First-principles data

1. trigonal Ag2BaS2 in P-3m1: GGA-PBEsol cell volume V (Z = 1) 115.2 Å³, volume per atom 23.04 Å³
2. tetragonal HfBa2RbO4F in I4/mcm: r²SCAN cell volume V 685.4 Å³, number of formula units Z 4
3. Zn3HgSSeTe2 in Fmm2: Stillinger-Weber (force field) cell volume V 1666 Å³, number of atoms in the cell 64
4. rhombohedral Zn3Cd2S4Se in R3m: PET-MAD-S 1.6+D3(BJ) (machine-learned potential) cell volume V (hexagonal axes) 662.5 Å³, number of formula units Z 3, volume per atom 22.08 Å³
5. Ba2Au6AlSi in Immm: r²SCAN cell volume V (Z = 2) 490.2 Å³
6. trigonal LaYS3 (lanthanum yttrium sulfide) in P3m1: LDA cell volume V 117.6 Å³, number of atoms in the cell 5
7. tetragonal InLuOSe2 in P4/nmm: HSE cell volume V 207.1 Å³, number of atoms in the cell 10, volume per atom 20.71 Å³
8. cubic Rh3ZrB in Pm-3m: r²SCAN cell volume V (Z = 1) 69.43 Å³, volume per atom 13.89 Å³
9. monoclinic PbLi2O2 in C2/c: SevenNet-0 (machine-learned potential) cell volume V (Z = 4) 301.6 Å³, volume per atom 15.08 Å³
10. D023 ZrAl3 in I4/mmm: EAM (force field) cell volume V 295.5 Å³, number of atoms in the cell 16
11. cubic BaCl2 in Fm-3m: GGA-PBEsol cell volume V 376.9 Å³, number of atoms in the cell 12
12. La3Cd2 in I4/mmm: r²SCAN cell volume V (10 atoms) 315.3 Å³, volume per atom 31.53 Å³